| crystal | symmetry | method | remark | total energy with respect to the P-3m1 structure [meV atom⁻¹] |
|---|---|---|---|---|
| SbS | P63mc | OFR2 | doubtful: it includes the strain energy of another functional's geometry | 441.1 |